Simulation summary

rVV10 gives Pb2Sn2S2TeSe (Pm) a conventional cell volume of 239.8 Å³ and a number of formula units Z of 1.
r2SCAN meta-GGA predicts that LiMgBN2 (I-4m2) has a conventional cell volume of 125.2 Å³ and a number of atoms in the cell of 10.
r2SCAN meta-GGA predicts that Ru8Ca4SrBaSi8 (P-42m) has a conventional cell volume of 420.2 Å³ and a number of formula units Z of 1.
r²SCAN+D4 gives Ti5Se8 (C2/m) a conventional cell volume (26 atoms) of 537.7 Å³ and a volume per atom of 20.68 Å³.
r²SCAN+rVV10 predicts that CoCaOS (P6_3mc) has a conventional cell volume (Z = 2) of 131.2 Å³ and a volume per atom of 16.40 Å³.
HSE06 hybrid DFT predicts that Tc5V5O24 (C2) has a conventional cell volume (Z = 2) of 1106 Å³.
AM05 gives ZnScInO4 (R3m) a conventional cell volume (hexagonal axes) of 264.6 Å³ and a number of atoms in the cell of 21.
r2SCAN meta-GGA predicts that TiHf3C2N2 (P-6m2) has a conventional cell volume of 92.66 Å³, a number of formula units Z of 1 and a volume per atom of 11.58 Å³.